DFT results

Sc3RhAu2 in P4/mmm; r2SCAN (remark: metallic, and in good metals electrons carry most of the heat); electronic thermal conductivity by Wiedemann Franz at 300 K (PBEsol): 34 W/(m K); bulk over shear modulus: 3.26; longitudinal sound speed: 4.33 km/s; transverse sound speed: 2.02 km/s; mean sound speed: 2.28 km/s; Debye temperature: 257 K; minimum lattice thermal conductivity: 0.67 W/(m K)
Hf4CuZn in P4/mmm; r2SCAN (remark: metallic, and in good metals electrons carry most of the heat); electronic thermal conductivity by Wiedemann Franz at 300 K: 17 W/(m K); bulk over shear modulus: 1.98; longitudinal sound speed: 4.10 km/s; transverse sound speed: 2.25 km/s; mean sound speed: 2.51 km/s; Debye temperature: 280 K; minimum lattice thermal conductivity: 0.67 W/(m K)
Ti4RhPd in P4/mmm; r2SCAN (remark: metallic, and in good metals electrons carry most of the heat); electronic thermal conductivity by Wiedemann Franz at 300 K: 32 W/(m K); bulk over shear modulus: 2.29; longitudinal sound speed: 5.99 km/s; transverse sound speed: 3.15 km/s; mean sound speed: 3.52 km/s; Debye temperature: 420 K; minimum lattice thermal conductivity: 1.1 W/(m K)
LaMg6Zn6 in Immm; r2SCAN (remark: metallic, and in good metals electrons carry most of the heat); electronic thermal conductivity by Wiedemann Franz at 300 K: 59 W/(m K); bulk over shear modulus: 1.36; longitudinal sound speed: 5.05 km/s; transverse sound speed: 3.08 km/s; mean sound speed: 3.40 km/s; Debye temperature: 381 K; minimum lattice thermal conductivity: 0.88 W/(m K)
Ag5Al3 in C2/m; r2SCAN (remark: metallic, and in good metals electrons carry most of the heat); electronic thermal conductivity by Wiedemann Franz at 300 K: 98 W/(m K); bulk over shear modulus: 3.22; longitudinal sound speed: 4.38 km/s; transverse sound speed: 2.05 km/s; mean sound speed: 2.31 km/s; Debye temperature: 270 K; minimum lattice thermal conductivity: 0.73 W/(m K)
Y3Ru2In in P4/mmm; r2SCAN (remark: metallic, and in good metals electrons carry most of the heat); electronic thermal conductivity by Wiedemann Franz at 300 K (PBEsol): 61 W/(m K); bulk over shear modulus: 2.23; longitudinal sound speed: 4.44 km/s; transverse sound speed: 2.35 km/s; mean sound speed: 2.63 km/s; Debye temperature: 279 K; minimum lattice thermal conductivity: 0.65 W/(m K)
YAgZn4 in P6/mmm; r2SCAN (remark: metallic, and in good metals electrons carry most of the heat); electronic thermal conductivity by Wiedemann Franz at 300 K: 37 W/(m K); bulk over shear modulus: 2.25; longitudinal sound speed: 4.32 km/s; transverse sound speed: 2.28 km/s; mean sound speed: 2.55 km/s; Debye temperature: 292 K; minimum lattice thermal conductivity: 0.73 W/(m K)
Sr2CaInN in P4/mmm; r2SCAN+rVV10 (remark: metallic, and in good metals electrons carry most of the heat); electronic thermal conductivity by Wiedemann Franz at 300 K (r2SCAN): 9.9 W/(m K); bulk over shear modulus: 1.43; longitudinal sound speed: 4.59 km/s; transverse sound speed: 2.76 km/s; mean sound speed: 3.06 km/s; Debye temperature: 302 K; minimum lattice thermal conductivity: 0.62 W/(m K)
Y2AgGe in Amm2; r2SCAN (remark: metallic, and in good metals electrons carry most of the heat); electronic thermal conductivity by Wiedemann Franz at 300 K: 17 W/(m K); bulk over shear modulus: 1.72; longitudinal sound speed: 4.69 km/s; transverse sound speed: 2.69 km/s; mean sound speed: 2.99 km/s; Debye temperature: 307 K; minimum lattice thermal conductivity: 0.67 W/(m K)
Y3C2 in P-3m1; r2SCAN+rVV10 (remark: metallic, and in good metals electrons carry most of the heat); electronic thermal conductivity by Wiedemann Franz at 300 K (PBEsol): 16 W/(m K); bulk over shear modulus: 1.95; longitudinal sound speed: 4.63 km/s; transverse sound speed: 2.55 km/s; mean sound speed: 2.85 km/s; Debye temperature: 307 K; minimum lattice thermal conductivity: 0.71 W/(m K)
TaV2N in C2/m; r2SCAN (remark: metallic, and in good metals electrons carry most of the heat); electronic thermal conductivity by Wiedemann Franz at 300 K: 31 W/(m K); bulk over shear modulus: 2.10; longitudinal sound speed: 6.41 km/s; transverse sound speed: 3.46 km/s; mean sound speed: 3.86 km/s; Debye temperature: 498 K; minimum lattice thermal conductivity: 1.4 W/(m K)
Ca2Pd3 in Immm; r2SCAN (remark: metallic, and in good metals electrons carry most of the heat); electronic thermal conductivity by Wiedemann Franz at 300 K: 68 W/(m K); bulk over shear modulus: 2.88; longitudinal sound speed: 4.28 km/s; transverse sound speed: 2.08 km/s; mean sound speed: 2.34 km/s; Debye temperature: 253 K; minimum lattice thermal conductivity: 0.62 W/(m K)